Calculated properties

* La4AgIn (space group P21/m): r2SCAN magnetization 0.011 T, Fermi-level spin polarization 3 %
* Pt8PdNi2 (space group No. 12): r2SCAN magnetization 0.32 T, Fermi-level spin polarization -21 %